With PBEsol, we obtain for fcc Sr (remark: doubtful: differences from other cells or methods may come from unequal k-meshes, smearings or other settings) an average linear thermal expansion coefficient at 300 K of 22.52 ppm/°C and a Grüneisen constant γ at 300 K of 1.063. In experiments on it, the linear thermal expansion coefficient is 22.5 10⁻⁶/K (fcc, 293 K) and the Grüneisen parameter is 1.1 (fcc, 293 K).
Calculations on α-MgH2 with LDA (remark: doubtful) yield an average linear thermal expansion coefficient at 300 K of 3.355 ppm/°C, a basal-plane linear expansion coefficient α⊥ at 300 K of 1.815 ppm/°C and a Grüneisen constant γ at 300 K of 0.264.
Calculations on MgCdTe2 (magnesium cadmium telluride) (P-4m2) with PBEsol (remark: doubtful) yield an average linear thermal expansion coefficient at 300 K of 4.649 ppm/°C.
Calculations on CdHgSe2 (cadmium mercury selenide) (P-4m2) with PBEsol (remark: doubtful) yield an average linear thermal expansion coefficient at 300 K of 2.874 ppm/°C.
With PBEsol, we obtain for tetragonal PdO (at 5 GPa) (remark: doubtful) an average linear thermal expansion coefficient at 300 K of 4.458 ppm/°C, a basal-plane linear expansion coefficient α⊥ at 300 K of 3.902 ppm/°C and an αc at 300 K of 5.570 ppm/°C. Measurements on PdO (tetragonal, P42/mmc) at ambient pressure find a linear thermal expansion coefficient of 7.7 10⁻⁶/K (along c, 293 to 1023 K).
Calculations on KO (potassium oxide) (P6_3/mmc) with PBEsol (remark: doubtful) yield an average linear thermal expansion coefficient at 300 K of 31.04 ppm/°C.
Calculations on CdCN2 (R-3m) with PBEsol (remark: doubtful) yield an average linear thermal expansion coefficient at 300 K of 10.30 ppm/°C, an αc at 300 K of 4.894 ppm/°C and a Grüneisen constant γ at 300 K of 1.258.
With PBE, we obtain for face-centered cubic Ba (remark: doubtful) an average linear thermal expansion coefficient at 300 K of 18.73 ppm/°C and a Grüneisen constant γ at 300 K of 0.678. Experiment gives Ba (Im-3m) a Grüneisen parameter of 0.9 (298 K, approximate). Experiment gives Ba (bcc, Im-3m) a linear thermal expansion coefficient of 18.4 10⁻⁶/K (293 K).